B2 NdHg
functional: SevenNet-0 (machine-learned potential)
cell volume (Z = 1): 56.76 Å³

Ge5S2Se3 in I4/mmm
functional: AM05
cell volume: 412.6 Å³
number of formula units Z: 2

thortveitite-type zinc diphosphate
functional: DFT-HSE06
cell volume (Z = 2): 239.1 Å³

Nb2Sb3S4 in P21/m
functional: r²SCAN+D3
cell volume: 810.0 Å³
number of formula units Z: 4